{"compound": "C10H14N2O6", "space_group": "C2", "method": "r²SCAN+rVV10", "hole mass (along b) [m_e]": 5.4}
{"compound": "CoCuFrS2", "space_group": "I-4m2", "method": "r2SCAN", "hole mass (in the ab plane) [m_e]": 1.4}